First-principles data

| Compound | Space group | Method | Remark | Result |
|---|---|---|---|---|
| orthorhombic Hf3Ag4Ga4 | No. 71 | r2SCAN | - | unit cell volume 391.6 Å³; number of formula units Z 2 |
| monoclinic Ge5Si7 | No. 8 | PBEsol | - | volume of the unit cell (Z = 2) 509.2 Å³ |
| orthorhombic Bi2O2Te | No. 69 | MACE-MPA-0 (machine-learned potential) | - | volume of the unit cell 411.5 Å³; number of atoms in the cell 20 |
| monoclinic Ta2FeOsAl2 | No. 11 | r2SCAN | - | conventional cell volume 178.2 Å³; number of formula units Z 2; volume per atom 14.85 Å³ |
| tetragonal MnNb11O12 | No. 139 | r2SCAN | - | conventional cell volume (48 atoms) 595.7 Å³; volume per atom 12.41 Å³ |
| rhombohedral AlAg | No. 166 | SevenNet-0 (machine-learned potential) | - | volume of the conventional unit cell (hexagonal axes) 101.7 Å³; number of atoms in the cell 6 |
| In3GaN4 | Pm | GFN1-xTB (tight binding) | - | cell volume 128.9 Å³; number of formula units Z 1 |
| cubic VZn7 | No. 225 | PBEsol | - | volume of the unit cell (Z = 4) 441.6 Å³; volume per atom 13.80 Å³ |
| tetragonal Y3MnO6 | No. 123 | r²SCAN+U | - | unit cell volume (Z = 1) 129.6 Å³ |
| orthorhombic NaBF4 | No. 20 | PBE | - | conventional cell volume (24 atoms) 517.4 Å³ |
| Mg5VO6 | C2/m | PBEsol | - | volume of the conventional unit cell 226.1 Å³; number of atoms in the cell 24; volume per atom 9.421 Å³ |
| K2VMo7S16 | P1 | r2SCAN | - | conventional cell volume 600.3 Å³; number of formula units Z 1 |
| Li4SiGe3O10 | P1 | SevenNet-0+D3(BJ) (machine-learned potential) | - | volume of the unit cell 222.1 Å³; number of formula units Z 1; volume per atom 12.34 Å³ |
| Ga2AlSb3 | P3m1 | LDA | - | unit cell volume 167.2 Å³; number of atoms in the cell 6 |
| monoclinic TaRh2B2 | No. 9 | r2SCAN | - | unit-cell volume (20 atoms) 224.6 Å³ |
| tetragonal ZnSbAsO | No. 129 | LDA | - | unit cell volume 132.3 Å³; number of formula units Z 2; volume per atom 16.54 Å³ |
| tetragonal AgAlTe2 | No. 122 | LDA | - | volume of the unit cell (Z = 4) 466.2 Å³ |
| trigonal HgCd3S2Te2 | No. 156 | PBEsol | - | unit cell volume 235.5 Å³; number of atoms in the cell 8 |
| tetragonal La2Ni2SnSiC2 | No. 99 | PBEsol | - | volume of the unit cell 137.2 Å³; number of formula units Z 1 |
| hexagonal YCd2 | No. 191 | r2SCAN | - | unit cell volume (Z = 1) 73.03 Å³; volume per atom 24.34 Å³ |
| monoclinic CsAgC4Cl2 | No. 6 | r²SCAN+rVV10 | - | cell volume V 601.9 Å³; number of atoms in the cell 32 |
| monoclinic Ag16Cd7Mn2Sn7Te24S6I2 | No. 8 | r²SCAN+rVV10 | - | cell volume 3996 Å³; number of atoms in the cell 128; volume per atom 31.22 Å³ |
| Rb2YGaBr6 | P21/c | r²SCAN+rVV10 | - | volume of the unit cell 699.8 Å³; number of atoms in the cell 20 |
| rhombohedral HgGa4As4S | No. 160 | r²SCAN+D3(BJ) | - | conventional cell volume (hexagonal axes) 688.4 Å³; number of formula units Z 3; volume per atom 22.95 Å³ |
| orthorhombic ZnV2O(PO4)2 | No. 62 | r²SCAN+U | - | cell volume V 636.2 Å³; number of atoms in the cell 56 |
| orthorhombic KGdMgSe3 | No. 63 | r²SCAN+rVV10 | - | volume of the unit cell (Z = 4) 683.5 Å³ |
| tetragonal InGaPI | No. 99 | LDA | - | cell volume 102.6 Å³; number of formula units Z 1 |
| rhombohedral BaSrPdAl | No. 160 | r²SCAN+D3(BJ) | - | volume of the conventional unit cell (hexagonal axes) 431.4 Å³; number of formula units Z 3 |
| monoclinic Lu2Si2Se7 | No. 12 | PBEsol | - | volume of the unit cell (Z = 2) 588.0 Å³ |
| tetragonal Zr2Ge | No. 140 | HISS | - | unit cell volume 237.9 Å³; number of atoms in the cell 12 |
| AgCuS2 | P21/c | PET-OMat-S (machine-learned potential) | doubtful: it relaxed to a cell whose proportions differ from the given one's by over 8% | volume of the unit cell (Z = 2) 150.1 Å³ |
| B11 TiAg | P4/nmm | PBEsol | - | volume of the conventional unit cell (4 atoms) 66.51 Å³ |